Computed values

formula  symmetry  functional  remark  result
InAl2S3  #12  HSE06+D3(BJ)  -  wavenumber of the lowest-lying optical phonon at the Brillouin zone centre (negative if imaginary) 61.22 cm^-1
RhVO4 (rhodium orthovanadate)  #30  HSE  -  calculated bandgap energy 1.30 eV
RbGe3As3  #62  r2SCAN+rVV10  -  lattice contribution to the thermal conductivity at 300 K, maximized over direction (Boltzmann equation, r2SCAN functional) 5.69 W/mK
GaAs/MgS0.875Te0.125 on GaAs(110)  -  HSE06 + SOC  this method failed a lab check: barrier for electrons  electron barrier from the first layer into the second layer 0.454 eV